DFT results

1. orthorhombic W2NiPt3 [Pmm2]: the RPA on formation and cohesion (on r2SCAN's orbitals) compound formation energy from RPA total energies -0.27 eV atom⁻¹, cohesive energy in the random-phase approximation 6.58 eV atom⁻¹
2. cubic Mg2PtAu [Fm-3m]: the RPA on formation and cohesion (on r2SCAN's orbitals) compound formation energy from RPA total energies -0.69 eV atom⁻¹, cohesive energy in the random-phase approximation 3.59 eV atom⁻¹
3. orthorhombic FeCoB2 [Pmn21]: the RPA on formation and cohesion (on r2SCAN's orbitals) (remark: from ferromagnetic hcp Co) compound formation energy from RPA total energies -0.246 eV atom⁻¹
4. orthorhombic iron disilicide: the RPA on formation and cohesion (on r2SCAN's orbitals) compound formation energy from RPA total energies -0.31 eV atom⁻¹, cohesive energy in the random-phase approximation 4.69 eV atom⁻¹ [experiment: formation enthalpy = -81.2 kJ/mol (β)]